DFT results

formula; space group; system; theory; result
MnLaSbO6; P312, No. 149; (11-20) face, 7.7 Å slab; PBEsol; E_surf 1.32 J m-2
ordered In0.125Ga0.875Sb; F-43m, No. 216; T = 600 K; r2SCAN+rVV10; "lattice thermal conductivity 8.9 W/m-K; lattice thermal conductivity without isotope scattering 9.0 W/m-K; lattice thermal conductivity at a grain size of 100 nm 4.2 W/m-K; lattice thermal diffusivity 6.4 mm²/s; volumetric heat capacity at constant volume 1.40 MJ/(m³ K); specific-heat-weighted anharmonic phonon linewidth in percent of frequency 1.4"
GaAsO3; Cm, No. 8; -; r2SCAN shifted to the HSE06 gap; "n(0) 1.92; high-frequency dielectric constant 3.69; index of refraction at 589 nm 1.95; Δn (long-wavelength limit) 0.033; birefringence Δn at 589 nm 0.038; V-number 40"
C3H2K2O5; P21/c, No. 14; -; r2SCAN+rVV10; "hole effective mass along [010] 17 m_e; hole effective mass at 3° from the normal to the bc plane 31 m_e"